DFT results

We ran r2SCAN+rVV10 on Au(100) grown on Ba2PbO4(001) and found that its closest atomic contact across the interface is 2.21 Å and its interface dipole potential is 2.50 eV.

When holes in Ag5BiF8 (space group I-4m2) is calculated with r2SCAN+SOC (remark: The holes are so heavy that they may hop rather than move in bands, which the calculation assumes), the Seebeck coefficient S at T = 600 K and doping concentration 1e+18 cm⁻³ is 822 μV/K, the Seebeck coefficient S at T = 600 K and doping concentration 1e+19 cm⁻³ is 624 μV/K, the Seebeck coefficient S at T = 600 K and doping concentration 1e+20 cm⁻³ is 425 μV/K and the Seebeck coefficient S at T = 600 K and doping concentration 1e+21 cm⁻³ is 223 μV/K.

We ran r2SCAN+rVV10 on Sn4SbTe2Se (space group P2/m) and found that its Sn-5s N(E_F) per eV per Sn atom is 0.18, its Sn-5p N(E_F) per eV per Sn atom is 0.21, its Sb-5s N(E_F) per eV per Sb atom is 0.028, its Sb-5p N(E_F) per eV per Sb atom is 0.64, its Te-5s N(E_F) per eV per Te atom is 0.022 and its Te-5p N(E_F) per eV per Te atom is 0.39.

When BaLa3O3 (space group P4/nmm) is calculated with DFT-r2SCAN, the heat of formation is -2.6 eV/atom.

When LaBiOSe2 (space group #129) is calculated with r2SCAN+rVV10, the dE_g/dP is -34.9 meV/GPa, the calculated derivative of the band gap with respect to ln V is 2.08 eV, the calculated slope of the minimum direct gap vs. ln(V/V_0) is 2.12 eV and the modulus of hydrostatic compression is 59.5 GPa.

We ran DFT-r2SCAN on Sr3Cu4Ga4 (space group #71) and found that its Cu 3d electron count per atom (filled states) is 9.8, its DOS-weighted average of E − E_F over occupied Cu 3d states is -3.10 eV, its Ga 4s electron count per atom (filled states) is 1.5, its DOS-weighted average of E − E_F over occupied Ga 4s states is -6.21 eV, its Ga 4p electron count per atom (filled states) is 2.8 and its DOS-weighted average of E − E_F over occupied Ga 4p states is -2.06 eV.

When SrBiF7 (space group #11) (evaluated at temperature T = 300 K) is calculated with DFT-r2SCAN, the 3rd-order/2nd-order force ratio in percent for thermal displacements with classical statistics is 17, the percentage of the inverse lifetime of heat-carrying phonons due to four-phonon collisions is 24 and the percentage of κ_lat carried by phonon coherences is 40.

We ran DFT-r2SCAN on Zr3Pd3Sb4 (space group #220) and found that its upper limit of the phonon spectrum is 234 1/cm, its phonon band centre is 135 1/cm, its equivalent Debye temperature for the first phonon frequency moment is 258 K, its largest gap in the phonon spectrum is 12 1/cm, its vibrational zero-point energy is 25.0 meV atom⁻¹ and its constant-volume specific heat capacity at 298 K is 0.222 J g⁻¹ K⁻¹.

We ran DFT-r2SCAN on GdPtP (space group #187) and found that its optical absorption per unit volume of a small spherical particle in water between 400 and 700 nm is 15 μm²/μm³ and its optical absorption per unit volume of a small spherical particle in water between 700 and 1350 nm is 5.6 μm²/μm³.

When the ordered Ba0.5Sr0.5TiO3(110) surface (space group #107) (top layer BaSrO2, then Ti2O4, from the bulk band edges) is calculated with DFT-HSE06, the surface electron affinity (EA) is 0.6 eV.

When Ba2YVO6 (space group Fm-3m) is calculated with DFT-r2SCAN, the minimum V–O interatomic distance is 1.89 Å, the minimum Y–O interatomic distance is 2.24 Å and the minimum Ba–O interatomic distance is 2.92 Å.

When a-Si0.86Al0.14O1.22N0.47 is calculated with DFT-HSE06 (remark: a learned potential made the glass), the calculated energy gap including band tails is 4.912 eV.

When In-site Mg (Mg_In) in ordered InAs0.5P0.5 (space group #122) is calculated with DD-RSH-CAM, the ε(0/−) − E_v is 0.03 eV and the E_c − ε(0/−) is 0.94 eV.

When MgTe/Cd0.3125Mg0.6875Te on CdTe(001) is calculated with HSE06+SOC, the band offset CBM(Cd0.3125Mg0.6875Te) − CBM(MgTe) is -0.389 eV, the band offset VBM(MgTe) − VBM(Cd0.3125Mg0.6875Te) is -0.232 eV, the calculated band gap E_g of MgTe is 2.935 eV and the calculated band gap E_g of Cd0.3125Mg0.6875Te is 2.313 eV.

We ran DFT-r2SCAN on Zr2Ir4GaSi3 (space group #115) and found that its ρλ along the worst axis is 35.3 ×10⁻¹⁶ Ω m².

When UNi2In (space group #225) is calculated with DFT-r2SCAN, the minimum Ni–In interatomic distance is 2.81 Å and the minimum U–Ni interatomic distance is 2.81 Å.

We ran DFT-r2SCAN on Sc3AlCrN5 (space group Cm) and found that its volumetric mass density is 4.44 g/cm³ and its energy relative to competing phases is 34 meV atom⁻¹.

We ran DFT-r2SCAN on Nb7B4C4 (space group #71) and found that its axial strain ε_a (%) at a volume strain of 1% is 0.32, its percent change in lattice parameter b per 1% change in volume is 0.33 and its percentage change in lattice constant c for a volume change of 1% is 0.35.

We ran DFT-r2SCAN on VFeIr6 (space group #123) and found that its ⟨q_Bader⟩(V) is 1.42 e, its ⟨q_Bader⟩(Fe) is 0.91 e and its ⟨q_Bader⟩(Ir) is -0.39 e.

When EuCrO3 (space group #62) is calculated with r2SCAN+U, the V_zz at the Cr nucleus is -1.20 ×10²¹ V/m², the EFG asymmetry (Cr) is 0.23, the Cr quadrupolar coupling constant C_Q (absolute value) is 4.35 MHz and the highest zero-field quadrupole resonance frequency of the Cr nuclei is 2.20 MHz.

When Ca3Pd4Al4 (space group Immm) is calculated with DFT-r2SCAN, the elastic shear modulus is 31.8 GPa, the tensile modulus is 84.9 GPa, the Poisson's ratio is 0.33, the volumetric mass density is 5.09 g/cm³, the modulus of hydrostatic compression is 85.0 GPa and the A^U is 0.86.

We ran DFT-HSE06 on ordered SrLa4Sn0.5Si2.5O13 (space group #1) and found that its calculated smallest direct gap is 5.22 eV and its calculated band gap in the presence of spin-orbit coupling is 5.22 eV.

We ran GFN1-xTB (tight binding) on GaB3N3P (space group #160) and found that its wavenumber of the lowest-lying optical phonon at the Brillouin zone centre (negative if imaginary) is 123.1 1/cm.

In the lab, Cs3CoCl5 (I4/mcm) shows an ordered moment of 3.2 μB (tetragonal, for Co, neutron diffraction). When Cs3CoCl5 (space group #140) is calculated with DD-RSH-CAM, the calculated largest energy gap near the Fermi level is 7.819 eV, the calculated gap between the highest occupied and lowest unoccupied levels is 7.819 eV and the maximum local spin moment is 2.786 μB.

When Ba2Ca(HPO4)2(H2PO4)2 (space group #14) is calculated with DFT-r2SCAN, the Ca quadrupolar coupling constant C_Q (absolute value) is 2.00 MHz and the highest zero-field quadrupole resonance frequency of the Ca nuclei is 0.423 MHz.

When LaPdGe2 (space group #63) is calculated with DFT-HSE06, the calculated band gap is 0.0 eV.

When Sn6Te3Se2S (space group #12) is calculated with r2SCAN+rVV10, the real part of the dielectric constant at a wavelength of 633 nm is -4.5 and the ε_2 at 633 nm is 58.

When the ordered Ba0.5Ca0.5S(11-20) surface (space group #194) (thickness t = 8.3 Å) is calculated with PET-OMat-S (machine-learned potential), the γ_surf is 0.6 J/m2.

We ran DFT-r2SCAN on the Zn2HfO4(201) surface (space group #12) (top layer a half layer of O, then a half layer of Hf, a half layer of O and Zn) and found that its γ_surf is 1.2 J/m2.

When CrPaOsO6 (space group P-31c) is calculated with r2SCAN+U, the Cr-site μ_spin magnitude (incl. SOC) is 2.38 μB, the Os-site μ_spin magnitude (incl. SOC) is 0.90 μB and the total spin moment (SOC included) is 1.11 μB per formula unit.

When KZn4P2As (space group #123) (at the lattice parameters of RbZn4P2As) is calculated with DD-r2SCANH, the calculated E_g (direct) is 1.177 eV.

When Sr3MnNb2O9 (space group #164) is calculated with r2SCAN+U, the electron effective mass m* is 1.10 m₀.